Calculated properties

ZrSn3Se8 (space group P2/m), In substituting for Sn (site 1 of 2), 1 in 9 by PET-MAD-S 1.6 (machine-learned potential) (remark: doubtful: it includes the strain energy of another functional's geometry) => substitution energy E_sub 0.1 eV
RhSbSe (space group P213, No. 198), N_Se defect by r²SCAN with HSE06 band edges => ZPL position for electron capture by a center of charge 0 0.64 eV, relaxation energy for electron capture in charge state 0 0.41 eV, average phonon energy ⟨ħω⟩ for electron trapping at a defect of charge 0 23 meV, lower bound to the Huang-Rhys S factor for electron capture at a centre in charge state 0 18.2, classical barrier for nonradiative electron capture in the 0 charge state 0.03 eV
Nd4N2Te3 (space group Pnma, No. 62) by r²SCAN+rVV10 => vibrational free energy at 50 K 34 meV atom⁻¹, vibrational free energy at 100 K 28 meV atom⁻¹, vibrational free energy at 200 K 5 meV atom⁻¹, vibrational free energy at 298 K -28 meV atom⁻¹, vibrational free energy at 600 K -171 meV atom⁻¹, vibrational free energy at 1000 K -419 meV atom⁻¹
Y3CuGeSe7 (space group P63, No. 173), Mg_Y defect, growth conditions most conducive to defect formation by r²SCAN with HSE06 band edges (remark: further charges may be stable) => defect formation energy at the valence band maximum (q = 0) 1.41 eV, defect formation energy at the valence band maximum (q = -1) 1.85 eV
BaPt2Al (space group Pnma, No. 62) by r2SCAN => root-mean-square Fermi speed ⟨v_F²⟩^(1/2) 5.80 10⁵ m/s, a-axis plasma frequency 3.17 eV, ω_p (E ∥ b) 4.83 eV, plasma frequency along the c axis 3.13 eV
Ga3Al2P2As3 (space group Cm, No. 8), Zn_Al defect (site 2 of 2), substituted fraction x = 1/6 by HSE06 (remark: doubtful: it includes the strain energy of another functional's geometry) => substitution energy E_sub 1.6 eV
RbNaMnS3 (space group P-1, No. 2) by r²SCAN+rVV10 => volume 23 A^3/atom
Mg3SnCl8 (space group R-3m, No. 166) by HSE06 => calculated smallest direct gap 4.47 eV, calculated band gap with SOC 3.92 eV, calculated minimum vertical band gap in the presence of SOC 4.41 eV